Simulation summary

crystal, symmetry, system, method, remark, electronic specific heat coefficient C_el/T [mJ/(mol K²)]
PdPtBi2O8, "P2/m, No. 10", "biaxial ε_∥ = -0.5%, (100) plane", PBEsol+DMFT, "doubtful: the cells may differ in a second way, such as a distortion that only some of them made, so their differences needn't come from the stated change", 11.34
Ca2Rh3Zn, R-3m, -, PBEsol+DMFT, -, 9.378
CoAl4, "I4/mmm, No. 139", -, PBEsol+DMFT, -, 5.980
Ti3Zn2In, "Cmmm, No. 65", -, PBEsol+DMFT, -, 24.336